DFT results

Sc4Nb4Sn3Ge (space group I4mm)
functional: HSE12s+SOC
theoretical VBM–CBM gap: 0.0 eV